Pt2AgS3 (P-3m1); r2SCAN meta-GGA; calculated band gap Eg 0.46 eV
VTi2HfO8 (Cm), S_O (site 2 of 8), substituted fraction x = 1/32; HSE06 hybrid DFT; calculated HOMO-LUMO gap 2.812 eV; cell spin magnetic moment 4 Bohr magnetons; largest on-site spin moment 1.012 Bohr magnetons